{"compound": "Co4Ni4Pd", "space_group": "I4/mmm, no. 139", "method": "r2SCAN", "net moment [μB per formula unit]": 10.66}